First-principles data

Na4ZrMo4O16 (space group I4_1/a)
functional: r2SCAN
4d orbital population per Zr atom (occupied states): 1.6
centroid of the occupied Zr 4d PDOS (E_VBM = 0): -3.29 eV
4d orbital population per Mo atom (occupied states): 3.4
centroid of the occupied Mo 4d PDOS (E_VBM = 0): -3.67 eV
2p orbital population per O atom (occupied states): 4.8
centroid of the occupied O 2p PDOS (E_VBM = 0): -1.96 eV

Au7Pb (space group Fm-3m)
functional: r2SCAN
elastic stiffness c11: 136.3 GPa
elastic stiffness c12: 118.8 GPa

NaMgHgF5 (space group C2/c)
functional: HSE06
theoretical smallest valence-to-conduction band separation at the same k-point: 4.58 eV
theoretical E_g^SOC: 4.39 eV
theoretical spin-orbit-corrected direct band-gap energy: 4.41 eV

CsBaZnBr5 (space group C2/c)
functional: r2SCAN+rVV10
E above hull: 98 meV/atom
E_coh: 3.30 eV per atom
D_calc: 3.77 g/cc

Fe9ZnSi2 (space group I4/mmm)
functional: r2SCAN
V_zz(Zn): 0.48 ×10²¹ V/m²
EFG asymmetry parameter η at the Zn site: 0.00
absolute value of the nuclear quadrupole coupling constant of zinc: 1.41 MHz
highest nuclear quadrupole resonance frequency of zinc: 0.422 MHz
V_zz(Si): 0.02 ×10²¹ V/m²

La2Zn2SbAsO2 (space group R3m)
functional: HSE06
net spin moment: 0.0 μB/atom

Ca4MgSn3 (space group I4/mcm), 119Sn nuclear gamma resonance (NGR) spectrum
functional: r2SCAN
average Mössbauer isomer shift (IS) referenced to CaSnO3 or SnO2: 1.90 mm/s

C13H14N2O4 (space group P2_1)
functional: r2SCAN+rVV10
E above hull: 193 meV/atom
E_coh: 4.95 eV per atom
D_calc: 1.53 g/cc

TiNbNi2Zn2 (space group P-3m1), +1.5% biaxial strain in the (0001) plane
functional: r2SCAN
mean density of states in a window of roughly ±0.2 eV centred on E_F: 0.479 states/eV per atom
E(ε) − E(0): 6.179 meV/atom
mean in-plane stress σ_∥ (positive = tensile): 5.176 GPa

C14 TiCr2 (space group P6_3/mmc)
functional: r2SCAN
mean Bader charge on titanium atoms: 1.27 e
mean Bader charge on chromium atoms: -0.64 e

ordered Mg0.2Zn0.8Se0.8Te0.2 (space group Imm2), -1.2% biaxial strain in the (001) plane
functional: PBEsol
average electron effective mass: 0.11 m₀

MnCrS4 (space group P2/m)
functional: r2SCAN with spin–orbit coupling
MAE per unit volume: 0.058 MJ/m³
magnetic anisotropy energy (MAE): 0.020 meV per magnetic atom
anisotropy field: 0.27 T
hardness parameter κ: 0.50
upper limit of the energy product: 59 kJ/m³
spin-only magnetisation: 0.54 T

AlF3 (space group Cmcm), F 1s core level, reference: LiF, in space group 225
functional: r2SCAN
core-level shift: 1.06 eV
initial-state shift: 0.65 eV
core-hole screening contribution to the binding energy shift: 0.41 eV

Gd5V2O12 (space group C2)
functional: r2SCAN+U
mean atoms-in-molecules (AIM) basin volume for Gd: 14.6 Å³
mean atoms-in-molecules (AIM) basin volume for V: 6.6 Å³
mean atoms-in-molecules (AIM) basin volume for O: 13.9 Å³

RbMnGaF6 (space group P312)
functional: r2SCAN+U
net spin moment: 0.6 μB/atom

MgSn(PO4)2 (space group C2/m), electrons
functional: HSE06 with spin–orbit coupling
600 K Seebeck coefficient when doped to 1e+18 carriers per cubic centimeter: -510 μV/K
600 K Seebeck coefficient when doped to 1e+19 carriers per cubic centimeter: -314 μV/K
600 K Seebeck coefficient when doped to 1e+20 carriers per cubic centimeter: -137 μV/K

Cr2InB2 (space group Cmmm), +4.5% uniaxial strain along [010], other dimensions held
functional: r2SCAN
min. optical phonon freq. at Γ (imag. as negative): 93.06 cm-1

tetragonal TeO2(110) covered by hexagonal Sr3GaN3(0001)
functional: r2SCAN+rVV10 with HSE06 band edges
valence band step from TeO2 to Sr3GaN3: 1.73 eV
conduction band step from TeO2 to Sr3GaN3: -0.97 eV

ordered CdSn0.5Si0.5P2 (space group I-4), +2.4% biaxial strain in the (110) plane, other dimensions held
functional: PBEsol
E(ε) − E(0): 13.28 meV/atom
mean in-plane stress σ_∥ (positive = tensile): 3.674 GPa

tungstenite (WS2) (space group P6_3/mmc), N on the S site
functional: r2SCAN+rVV10 with HSE06 band edges
(0/-) defect level above the top of the valence band: 0.29 eV
(0/-) defect level below the bottom of the conduction band: 1.37 eV

Cs2La2HfS6 (space group C2/m)
functional: r2SCAN
E_g (r2SCAN, no SOC): 2.69 eV

Ca2In6Sn (space group P-3m1)
functional: r2SCAN
5p orbital population per Sn atom (occupied states): 2.8
normalized first moment of the occupied Sn 5p projected density of states about E_F: -3.33 eV

C2H10N2O6P2Zn2 (space group P2_1/c)
functional: r2SCAN+rVV10
2p orbital population per N atom (occupied states): 4.1
centroid of the occupied N 2p PDOS (E_VBM = 0): -4.61 eV
1s orbital population per H atom (occupied states): 0.7
centroid of the occupied H 1s PDOS (E_VBM = 0): -4.61 eV
3d orbital population per Zn atom (occupied states): 9.9
centroid of the occupied Zn 3d PDOS (E_VBM = 0): -3.95 eV

FrCuPuSe3 (space group Cmcm)
functional: r2SCAN+rVV10
hole effective mass along c: 0.94 m₀
hole eff. mass (a direction): 6.0 m₀

NaUO2(BO3) (space group Pbcm), (010) facet, O-terminated, with U beneath, from the bulk band edges
functional: r2SCAN
conduction band minimum below the vacuum level: 4.7 eV

CsSb2Cl7 (space group P-1)
functional: r2SCAN+rVV10
mean atoms-in-molecules (AIM) basin volume for Cs: 37.3 Å³
mean atoms-in-molecules (AIM) basin volume for Sb: 21.0 Å³
mean atoms-in-molecules (AIM) basin volume for Cl: 32.0 Å³

BaPd(IO3)4 (space group P1), electrons as charge carriers
functional: HSE06 with spin–orbit coupling
(S²σ/τ)_max at T = 300 K: 10 ×10¹⁰ W/(m K² s)
(S²σ/τ)_max at T = 600 K: 14 ×10¹⁰ W/(m K² s)
(S²σ/τ)_max at T = 900 K: 13 ×10¹⁰ W/(m K² s)

Pd3Pt4Cu2 (space group C2/m)
functional: r2SCAN
E_f: -0.1 eV per atom

CrPd3 (space group Pm-3m), on the lattice of CrRh3
functional: r2SCAN
net spin moment: 0.7 μB/atom

TbNiZn (space group P-62m)
functional: r2SCAN
5d orbital population per Tb atom (occupied states): 2.5
normalized first moment of the occupied Tb 5d projected density of states about E_F: -2.26 eV
3d orbital population per Ni atom (occupied states): 9.0
normalized first moment of the occupied Ni 3d projected density of states about E_F: -1.83 eV
3d orbital population per Zn atom (occupied states): 9.9
normalized first moment of the occupied Zn 3d projected density of states about E_F: -7.24 eV

AgC2N3 (space group P3_121)
functional: HSE06
theoretical VBM–CBM gap: 4.4 eV

ordered AsSbSe1.5Te1.5 (space group Imm2)
functional: PBEsol
mean density of states in a window of roughly ±0.2 eV centred on E_F: 0.578 states/eV per atom